First-principles data

## BaSrCa2In2 (P-3m1, #164)
r2SCAN results
saturation magnetization: 0.082 T
P(EF): -39 %

## post-perovskite Fe2O3 (Cmcm)
r2SCAN+U results
saturation magnetization: 0.00 T
E(lowest non-FM order) − E(FM): -174 meV per magnetic atom
experiment: Fe2O3 (γ, spinel, Fd-3m): saturation magnetisation = 0.52 T (293 K)

## K3CeV2O8 (P-3m1)
r2SCAN+U results
saturation magnetization: 0.048 T

## Pd14PtBi (Amm2, #38)
r2SCAN results
saturation magnetization: 0.16 T
P(EF): -53 %

## CdInPuBr6 (P-31c, #163)
r2SCAN+U results
saturation magnetization: 0.18 T

## K2U3SnS8 (R3m, #160)
r2SCAN+rVV10 results
saturation magnetization: 0.16 T